r2SCAN with HSE06 band edges run on HfSi2 in contact with N-terminated diamond(110) (remark: this method failed its lab check) finished: electron injection barrier = 2.79 eV, hole injection barrier = 2.51 eV
r2SCAN with HSE06 band edges run on LaPt2 on SiGe(110) (remark: this method failed its lab check) finished: electron injection barrier = 0.72 eV, hole injection barrier = 0.31 eV
r2SCAN+rVV10 with HSE06 band edges run on SrSn(010) on top of SrGeO3(11-1) (remark: this method failed a lab check: a barrier's change between two metals on one substrate) finished: electron injection barrier = 0.268 eV, hole injection barrier = 5.00 eV
r2SCAN+rVV10 with HSE06 band edges run on InSe monolayer contacted by Al(111) (remark: this method failed a lab check: a barrier's change between two contacts, against spectra) finished: electron injection barrier = 0.203 eV, hole injection barrier = 2.21 eV